First-principles data

compound	symmetry	functional	result
tetragonal Sc3GaAl2	#123	r2SCAN	ħω_p 3.49 eV; rms electron group velocity at EF 4.84 ×10⁵ m/s; ρλ 21.0 ×10⁻¹⁶ Ω m²; lowest plasma frequency ωp 3.45 eV; largest principal value of ωp 3.51 eV; ρ0λ along the best axis 20.7 ×10⁻¹⁶ Ω m²
NiAs-type TiSb	-	r2SCAN	ħω_p 2.10 eV; rms electron group velocity at EF 2.13 ×10⁵ m/s; ρλ 26.1 ×10⁻¹⁶ Ω m²; lowest plasma frequency ωp 1.65 eV; largest principal value of ωp 2.78 eV; ρ0λ along the best axis 16.1 ×10⁻¹⁶ Ω m²
orthorhombic NbVPt2	#65	r2SCAN	ħω_p 4.49 eV; rms electron group velocity at EF 4.37 ×10⁵ m/s; ρλ 11.9 ×10⁻¹⁶ Ω m²; lowest plasma frequency ωp 4.31 eV; largest principal value of ωp 4.82 eV; ρ0λ along the best axis 11.8 ×10⁻¹⁶ Ω m²
La8Sb5Se	I-4	r2SCAN+rVV10	ħω_p 1.83 eV; rms electron group velocity at EF 1.87 ×10⁵ m/s; ρλ 29.0 ×10⁻¹⁶ Ω m²; lowest plasma frequency ωp 1.73 eV; largest principal value of ωp 1.88 eV; ρ0λ along the best axis 27.7 ×10⁻¹⁶ Ω m²
tetragonal Sr2PdGa3Ge4	#115	r2SCAN	ħω_p 4.42 eV; rms electron group velocity at EF 7.21 ×10⁵ m/s; ρλ 21.8 ×10⁻¹⁶ Ω m²; lowest plasma frequency ωp 1.21 eV; largest principal value of ωp 5.35 eV; ρ0λ along the best axis 15.3 ×10⁻¹⁶ Ω m²
Zn3Ga3Al2	P-1	r2SCAN	ħω_p 9.25 eV; rms electron group velocity at EF 13.0 ×10⁵ m/s; ρλ 7.87 ×10⁻¹⁶ Ω m²; lowest plasma frequency ωp 8.34 eV; largest principal value of ωp 10.23 eV; ρ0λ along the best axis 6.66 ×10⁻¹⁶ Ω m²
hexagonal La3IrIn3Si2	#189	r2SCAN	ħω_p 2.39 eV; rms electron group velocity at EF 4.49 ×10⁵ m/s; ρλ 39.5 ×10⁻¹⁶ Ω m²; lowest plasma frequency ωp 2.02 eV; largest principal value of ωp 3.00 eV; ρ0λ along the best axis 23.0 ×10⁻¹⁶ Ω m²
cubic TiPdPtIn	#216	r2SCAN	ħω_p 3.99 eV; rms electron group velocity at EF 3.60 ×10⁵ m/s; ρλ 11.8 ×10⁻¹⁶ Ω m²
Ba2Sr2Sn15	R-3m	r2SCAN	ħω_p 3.06 eV; rms electron group velocity at EF 4.35 ×10⁵ m/s; ρλ 26.0 ×10⁻¹⁶ Ω m²; lowest plasma frequency ωp 2.92 eV; largest principal value of ωp 3.33 eV; ρ0λ along the best axis 24.0 ×10⁻¹⁶ Ω m²
CaLa2Ni4In2	C2/m	r2SCAN	ħω_p 3.04 eV; rms electron group velocity at EF 3.26 ×10⁵ m/s; ρλ 19.0 ×10⁻¹⁶ Ω m²; lowest plasma frequency ωp 2.34 eV; largest principal value of ωp 3.82 eV; ρ0λ along the best axis 13.0 ×10⁻¹⁶ Ω m²
tetragonal ScRu2Sn	#123	r2SCAN	ħω_p 4.72 eV; rms electron group velocity at EF 5.45 ×10⁵ m/s; ρλ 14.0 ×10⁻¹⁶ Ω m²; lowest plasma frequency ωp 4.50 eV; largest principal value of ωp 4.82 eV; ρ0λ along the best axis 13.4 ×10⁻¹⁶ Ω m²
tetragonal TaIrAl2	#123	r2SCAN	ħω_p 4.90 eV; rms electron group velocity at EF 7.78 ×10⁵ m/s; ρλ 16.4 ×10⁻¹⁶ Ω m²; lowest plasma frequency ωp 4.81 eV; largest principal value of ωp 5.07 eV; ρ0λ along the best axis 15.6 ×10⁻¹⁶ Ω m²